Computed values

hexagonal CdGa2HfO6 [P-6m2, No. 187] by r2SCAN meta-GGA -> unit cell volume (Z = 1) 127.3 Å³
Cr2AuSe4 [Fd-3m] by DFT (PBEsol) -> volume of the unit cell 1150 Å³, number of atoms in the cell 56
cubic vanadium dioxide [Fm-3m, No. 225] by DFT (PBEsol) -> unit cell volume (12 atoms) 104.6 Å³, volume per atom 8.716 Å³
trigonal gallium(II) bromide [P-3m1, No. 164] by r²SCAN+rVV10 -> conventional cell volume (3 atoms) 79.39 Å³